Ge2TeSe6 (space group #12) by r2SCAN+rVV10 -> minimum optical phonon frequency ω_min at the Γ point (imaginary modes negative) 48.31 cm⁻¹